DFT results

formula & symmetry & case & functional & remark & result \\
\hline
LiNbOsGe & F-43m & - & r²SCAN & - & conduction-band density-of-states effective mass 0.72 m0; effective density of states in the conduction band at room temperature 1.5e+19 cm⁻³; energy separation between the two lowest conduction bands 1.49 eV; hole effective mass m_h* 0.50 m0; effective hole mass for density of states calculations 2.0 m0; effective valence band density of states (300 K) 7.3e+19 cm⁻³ \\
Fe1 Ge2 O7 Pr1 & #14 & - & r²SCAN+U & - & C44 58.2 GPa; C55 55.8 GPa; C66 53.6 GPa; C15 11.6 GPa; C25 -1.7 GPa; C35 -29.5 GPa \\
strontium aluminum arsenide Sr3AlAs3 & #64 & Mg dopant on an Al site & r²SCAN+rVV10 with HSE06 band edges & further charges may be stable & 0–0 transition energy for electron capture starting from charge state 0 1.36 eV; lattice relaxation energy for electron capture by the 0 charge state 0.25 eV; average phonon energy for electron capture in charge state 0 22 meV; Huang–Rhys factor S (lower bound, electron capture, q = 0) 11.7; classical activation energy for non-radiative electron capture by a centre of charge 0 1.21 eV; peak photon energy emitted if electron capture by the 0 charge state is radiative 1.10 eV \\
magnesium mercury telluride MgHg2Te3 & #9 & F interstitial & a hydrogen-like model (on r²SCAN+rVV10's band mass) & a hydrogen-like estimate & acceptor level above the VBM 0.03 eV; deepest defect level measured from the nearest band edge 0.03 eV \\
Bi3GaO6 & P21/c & N substituting for O (site 2 of 3), 1 in 24 & SevenNet-l3i5 (machine-learned potential) & - & substitutional energy 3.90 eV \\
Ag2ZrF6 & C2/c & - & r²SCAN & - & average partial charge on silver by Bader partitioning 0.82 e; average partial charge on zirconium by Bader partitioning 2.88 e; average partial charge on fluorine by Bader partitioning -0.75 e \\
Pr3Al4AmO12 & C2 & - & r²SCAN shifted to the HSE06 gap & 4f levels left out & threshold energy for direct absorption of 1 per micrometer 3.18 eV; theoretical energy difference ΔE (absorption onset minus band gap) 0.28 eV; threshold energy for direct absorption of 10 per micrometer 3.22 eV; optical absorption coefficient for vertical transitions at a wavelength of 589 nm 0.00 per μm; η_max of an ideal 0.5 μm thick solar cell (direct transitions only) 2.3 % \\
Al1 B2 Bi1 O6 & #5 & - & r²SCAN & signs depend on the cell's orientation & 61 component of the linear electro-optic tensor r -3.47 pm/V; 63 component of the linear electro-optic tensor r 2.33 pm/V; 41 component of the linear electro-optic tensor r 2.22 pm/V; 12 component of the linear electro-optic tensor r -2.17 pm/V; 22 component of the linear electro-optic tensor r -1.86 pm/V; 43 component of the linear electro-optic tensor r -1.64 pm/V \\